DFT results

r2SCAN+rVV10 run on Cs3P7 in #76 finished: density-of-states mass of conduction electrons = 1.8 m0, conduction band effective density of states Nc at 300 K = 6.3e+19 cm^-3, CB1–CB2 separation = 0.00 eV, hole eff. mass = 12 m0, density of states effective mass of holes = 11 m0, valence band effective density of states Nv at 300 K = 9.5e+20 cm^-3
r2SCAN+rVV10 run on C17H15BrO in #5 finished: density-of-states mass of conduction electrons = 9.5 m0, conduction band effective density of states Nc at 300 K = 7.3e+20 cm^-3, CB1–CB2 separation = 0.04 eV, hole eff. mass = 9.0 m0, density of states effective mass of holes = 7.2 m0, valence band effective density of states Nv at 300 K = 4.8e+20 cm^-3
r2SCAN+rVV10 run on Al2SbTe4 in P4/nnc finished: density-of-states mass of conduction electrons = 3.9 m0, conduction band effective density of states Nc at 300 K = 2e+20 cm^-3, CB1–CB2 separation = 0.00 eV, hole eff. mass = 0.71 m0, density of states effective mass of holes = 1.4 m0, valence band effective density of states Nv at 300 K = 4.3e+19 cm^-3
r²SCAN run on K3Tl(SeO3)2 in #147 finished: density-of-states mass of conduction electrons = 2.9 m0, conduction band effective density of states Nc at 300 K = 1.3e+20 cm^-3, CB1–CB2 separation = 0.00 eV, hole eff. mass = 0.93 m0, density of states effective mass of holes = 1.0 m0, valence band effective density of states Nv at 300 K = 2.5e+19 cm^-3
r²SCAN run on La5Y3O12 in #24 finished: density-of-states mass of conduction electrons = 0.66 m0, conduction band effective density of states Nc at 300 K = 1.4e+19 cm^-3, CB1–CB2 separation = 0.67 eV, hole eff. mass = 2.5 m0, density of states effective mass of holes = 2.0 m0, valence band effective density of states Nv at 300 K = 7.3e+19 cm^-3
r2SCAN+rVV10 run on RbOsCl6 in #166 finished: density-of-states mass of conduction electrons = 15 m0, conduction band effective density of states Nc at 300 K = 1.5e+21 cm^-3, energy difference from the first conduction band to the next with the same spin = 0.04 eV, hole eff. mass = 8.2 m0, density of states effective mass of holes = 13 m0, valence band effective density of states Nv at 300 K = 1.1e+21 cm^-3
r²SCAN run on Pu2Si2O7 in #12 finished: density-of-states mass of conduction electrons = 17 m0, conduction band effective density of states Nc at 300 K = 1.7e+21 cm^-3, energy difference from the first conduction band to the next with the same spin = 0.05 eV, density of states effective mass of holes = 34 m0, valence band effective density of states Nv at 300 K = 5e+21 cm^-3, energy separation to the next valence band of the same spin = 0.04 eV
r²SCAN run on La2H4Se in R-3m finished: density-of-states mass of conduction electrons = 3.6 m0, conduction band effective density of states Nc at 300 K = 1.7e+20 cm^-3, CB1–CB2 separation = 0.23 eV, hole eff. mass = 0.56 m0, density of states effective mass of holes = 0.87 m0, valence band effective density of states Nv at 300 K = 2e+19 cm^-3
r2SCAN+rVV10 run on FrHgPuSe3 in Cmcm finished: density-of-states mass of conduction electrons = 4.8 m0, conduction band effective density of states Nc at 300 K = 2.7e+20 cm^-3, energy difference from the first conduction band to the next with the same spin = 0.03 eV, E_CBM(opposite spin) − E_CBM = 0.15 eV, hole eff. mass = 1.2 m0, density of states effective mass of holes = 1.0 m0
r²SCAN run on YbRe3O12 in #176 finished: density-of-states mass of conduction electrons = 12 m0, conduction band effective density of states Nc at 300 K = 1e+21 cm^-3, energy difference from the first conduction band to the next with the same spin = 0.00 eV, E_CBM(opposite spin) − E_CBM = 3.30 eV, hole eff. mass = 14 m0, density of states effective mass of holes = 12 m0
r2SCAN+rVV10 run on RbK2BiSe3 in #198 finished: density-of-states mass of conduction electrons = 10 m0, conduction band effective density of states Nc at 300 K = 8.4e+20 cm^-3, CB1–CB2 separation = 0.00 eV, hole eff. mass = 7.6 m0, density of states effective mass of holes = 13 m0, valence band effective density of states Nv at 300 K = 1.1e+21 cm^-3
r²SCAN run on ZnTiSb2O6 in Pm finished: density-of-states mass of conduction electrons = 5.2 m0, conduction band effective density of states Nc at 300 K = 3e+20 cm^-3, CB1–CB2 separation = 0.34 eV, hole eff. mass = 2.7 m0, density of states effective mass of holes = 5.8 m0, valence band effective density of states Nv at 300 K = 3.5e+20 cm^-3